At the DFT (r2SCAN) level, CaPd4As2 (P42/mnm) shows a states at the Fermi level per eV per atom of its element (Ca 3d) of 0.30, a states at the Fermi level per eV per atom of its element (Pd 4d) of 0.38, a states at the Fermi level per eV per atom of its element (As 4s) of 0.030 and a states at the Fermi level per eV per atom of its element (As 4p) of 0.59.
At the DFT (r2SCAN) level, BaAg2 (P6/mmm) shows a states at the Fermi level per eV per atom of its element (Ba 5d) of 0.47 and a states at the Fermi level per eV per atom of its element (Ag 4d) of 0.019.
At the DFT (r2SCAN) level, Fe3W4 (P6/mmm, #191) shows a states at the Fermi level per eV per atom of its element (W 5d) of 0.84 and a states at the Fermi level per eV per atom of its element (Fe 3d) of 0.91.
According to DFT (r2SCAN), BaIn2PtZn (P4/nmm, #129) has a states at the Fermi level per eV per atom of its element (Ba 5d) of 0.74, a states at the Fermi level per eV per atom of its element (Pt 5d) of 0.28, a states at the Fermi level per eV per atom of its element (Zn 3d) of 0.011, a states at the Fermi level per eV per atom of its element (In 5s) of 0.055 and a states at the Fermi level per eV per atom of its element (In 5p) of 0.77.
According to DFT (r2SCAN), MgPdSi2 (P21/m, #11) has a states at the Fermi level per eV per atom of its element (Pd 4d) of 0.16 and a states at the Fermi level per eV per atom of its element (Si 3p) of 0.27.
At the DFT (r2SCAN) level, SrMg9Zn3 (C2/m) shows a states at the Fermi level per eV per atom of its element (Sr 4d) of 1.04 and a states at the Fermi level per eV per atom of its element (Zn 3d) of 0.005.
At the r²SCAN+rVV10 level, Au2BaBiSn (I-4m2, #119) shows a states at the Fermi level per eV per atom of its element (Ba 5d) of 0.38, a states at the Fermi level per eV per atom of its element (Au 5d) of 0.092, a states at the Fermi level per eV per atom of its element (Sn 5s) of 0.050, a states at the Fermi level per eV per atom of its element (Sn 5p) of 0.54, a states at the Fermi level per eV per atom of its element (Bi 6s) of 0.026 and a states at the Fermi level per eV per atom of its element (Bi 6p) of 0.34.
According to DFT (r2SCAN), Ga2Mo3Ti3 (Pmm2, #25) has a states at the Fermi level per eV per atom of its element (Ti 3d) of 1.44, a states at the Fermi level per eV per atom of its element (Mo 4d) of 1.20, a states at the Fermi level per eV per atom of its element (Ga 4s) of 0.038 and a states at the Fermi level per eV per atom of its element (Ga 4p) of 0.33.
According to DFT (r2SCAN), In11La5Pd6 (Cmmm, #65) has a states at the Fermi level per eV per atom of its element (La 5d) of 0.48, a states at the Fermi level per eV per atom of its element (La 4f) of 0.060, a states at the Fermi level per eV per atom of its element (Pd 4d) of 0.14, a states at the Fermi level per eV per atom of its element (In 5s) of 0.041 and a states at the Fermi level per eV per atom of its element (In 5p) of 0.26.
According to DFT (r2SCAN), Y3Ag3Zn8 (Immm) has a states at the Fermi level per eV per atom of its element (Y 4d) of 1.22, a states at the Fermi level per eV per atom of its element (Ag 4d) of 0.047 and a states at the Fermi level per eV per atom of its element (Zn 3d) of 0.009.
According to DFT (r2SCAN), AgBi2Pd8 (C2/m, #12) has a states at the Fermi level per eV per atom of its element (Pd 4d) of 0.31, a states at the Fermi level per eV per atom of its element (Ag 4d) of 0.080, a states at the Fermi level per eV per atom of its element (Bi 6s) of 0.079 and a states at the Fermi level per eV per atom of its element (Bi 6p) of 0.40.
According to DFT (r2SCAN), FeMn5 (C2/m, #12) has a states at the Fermi level per eV per atom of its element (Mn 3d) of 0.47 and a states at the Fermi level per eV per atom of its element (Fe 3d) of 0.41.
At the DFT (r2SCAN) level, Cu3ZnZr4 (P4/mmm, #123) shows a states at the Fermi level per eV per atom of its element (Zr 4d) of 0.76, a states at the Fermi level per eV per atom of its element (Cu 3d) of 0.11 and a states at the Fermi level per eV per atom of its element (Zn 3d) of 0.012.
According to DFT (r2SCAN), Ca5Rh12Ga7 (R-3m) has a states at the Fermi level per eV per atom of its element (Ca 3d) of 0.20, a states at the Fermi level per eV per atom of its element (Rh 4d) of 0.69, a states at the Fermi level per eV per atom of its element (Ga 4s) of 0.064 and a states at the Fermi level per eV per atom of its element (Ga 4p) of 0.34.
According to DFT (r2SCAN), Ba2Ga4Ge3Zn (P-4m2, #115) has a states at the Fermi level per eV per atom of its element (Ba 5d) of 0.22, a states at the Fermi level per eV per atom of its element (Zn 3d) of 0.008, a states at the Fermi level per eV per atom of its element (Ga 4s) of 0.086, a states at the Fermi level per eV per atom of its element (Ga 4p) of 0.24, a states at the Fermi level per eV per atom of its element (Ge 4s) of 0.058 and a states at the Fermi level per eV per atom of its element (Ge 4p) of 0.16.
At the DFT (r2SCAN) level, BeCu12La (Fm-3c, #226) shows a states at the Fermi level per eV per atom of its element (La 5d) of 0.85, a states at the Fermi level per eV per atom of its element (La 4f) of 0.11 and a states at the Fermi level per eV per atom of its element (Cu 3d) of 0.096.